Q: What does DFT-HSE06 give for Li5Cl4F in R-3m?
A: The average volume per atom is 15.0 Å³/atom.

Task: estimate the r2SCAN+rVV10 result for Ag$_{2}$GeTe$_{3}$ in Cc.
Answer: bulk modulus B 35 GPa

Q: What does DFT-r2SCAN give for Sc on Hf's site next to Zr on Hf's site in monoclinic HfO2 in P21/c?
A: The ΔE relative to the closest pair (lowest found, q = -1, d = 4.54 Å) is 0.01 eV.

Task: estimate the r2SCAN+rVV10 with HSE06 band edges result for the cubic CdS(110)/cubic Y$_{2}$Ti$_{2}$O$_{7}$(110) heterojunction.
Answer: ΔE$_{v}$ (CdS relative to Y$_{2}$Ti$_{2}$O$_{7}$) 1.41 eV and ΔE$_{c}$ (CdS relative to Y$_{2}$Ti$_{2}$O$_{7}$) -0.978 eV

Q: What does DFT-r2SCAN give for CdPtPuO$_{6}$ in P-31c?
A: The E_above_hull is 84 meV atom⁻¹, the cohesive energy (E$_{coh}$) is 4.64 eV per atom, the crystal density is 9.03 g/cm³ and the formation energy per atom including spin-orbit coupling is -1.685 eV per atom.

Task: estimate the DFT-HSE06 result for Nd$_{\mathrm{Na}}$ in Na$_{2}$PtH$_{6}$ in Fm-3m (remark: 4f levels left out).
Answer: charge-state transition level (+1/+2) referenced to the VBM 3.46 eV, charge-state transition level (+1/+2) under the CBM 1.14 eV, charge-state transition level (0/+1) referenced to the VBM 4.24 eV and charge-state transition level (0/+1) under the CBM 0.37 eV

Task: estimate the r2SCAN+rVV10 result for Rb$_{2}$AgAsS$_{4}$ in P-1.
Answer: conduction-band density-of-states effective mass 0.65 m₀, effective density of states in the conduction band at 300 K 1.3e+19 per cm³, energy distance from the lowest conduction band to the next 0.26 eV, m$_{h}$ 2.5 m₀, valence-band density-of-states effective mass 3.9 m₀ and VB effective density of states at 300 K 2e+20 per cm³

Task: estimate the r2SCAN+rVV10 with HSE06 band edges result for the orthorhombic Cs$_{2}$P$_{3}$(001)/monoclinic ZnWO$_{4}$(010) heterojunction.
Answer: ΔE$_{v}$ (Cs$_{2}$P$_{3}$ relative to ZnWO$_{4}$) 3.91 eV and ΔE$_{c}$ (Cs$_{2}$P$_{3}$ relative to ZnWO$_{4}$) 0.95 eV